Within PBEsol+DMFT, Ta5Mo (P-3m1) is found to have a linear specific heat coefficient γ of 13.572 mJ/(mol K²).

the ZrRuIrAl (110) surface (F-43m, cubic) (4.4 Å thin film) was studied in PBEsol+DMFT, where its linear specific heat coefficient γ equals 4.940 mJ/(mol K²).